Within r²SCAN, ScGe2 in Cmcm is found to have an electrical resistivity of a square nanowire 8 nm wide at 300 K (r2SCAN, with any SOC correction) of 24.4 micro-ohm cm, a r2SCAN Drude scattering time τ of electrons at 300 K, including any SOC correction of 8.1 fs, a Ziman resistivity ρe-ph at T = 77 K (r²SCAN plus SOC correction, if any) of 2.95 micro-ohm cm, an unscreened free-carrier plasma energy (r2SCAN meta-GGA, any SOC correction included) of 5.58 eV, a d ln ρe-ph/dT at T = 300 K (r2SCAN, SOC-corrected where applicable) of 0.363 % per K and an electrical resistivity anisotropy ratio (max/min) of 2.43.
LiPd2 in R-3m (spin-orbit: if heavy) was studied in r²SCAN, where its electrical resistivity of a square nanowire 8 nm wide at 300 K (r2SCAN, with any SOC correction) equals 8.4 micro-ohm cm.